First-principles data

* Zn8Mg3Sc [R3m]: r²SCAN plasma frequency 4.37 eV, root mean square (RMS) electron velocity on the Fermi surface 5.71 ×10⁵ m/s, ρ0λ product 16.5 ×10⁻¹⁶ Ω m², lowest plasma frequency ωp 4.27 eV, Drude plasma energy (maximum over directions) 4.42 eV, product of bulk resistivity and mean free path (ρ0λ) along the optimal axis 15.6 ×10⁻¹⁶ Ω m²
* CoNiAl2 [Cm]: r²SCAN ⟨dNN⟩ (Co site, 13-fold coordination) 2.603 Å